DFT results

According to r2SCAN, YCu2Al3 (P6/mmm) has a unit cell volume (6 atoms) of 98.37 Å³ and a volume per atom of 16.40 Å³. According to SCAN+rVV10, tetragonal Y4AuZn (P4/mmm) has a unit cell volume (6 atoms) of 158.4 Å³. According to r²SCAN+D3(BJ)-ATM, orthorhombic yttrium monoaluminate (Pmc21) has a unit cell volume of 108.2 Å³ and a number of formula units Z of 2. At the MACE-MPA-0 (machine-learned potential) level, orthorhombic PtPdSi2 (Pmn21) shows a unit cell volume (8 atoms) of 119.6 Å³ and a volume per atom of 14.95 Å³. At the r2SCAN level, hexagonal WBe2C2 (P63/mmc) shows a unit cell volume of 80.70 Å³ and a number of atoms in the cell of 10. According to r²SCAN+rVV10, rock salt magnesium monosulfide has a unit cell volume (Z = 4) of 139.8 Å³. According to r2SCAN, trigonal SrZnBiH (P3m1) has a unit cell volume of 90.16 Å³ and a number of formula units Z of 1. At the r²SCAN+rVV10 level, triclinic K2FeGaO4 (P1) shows a unit cell volume (16 atoms) of 242.6 Å³.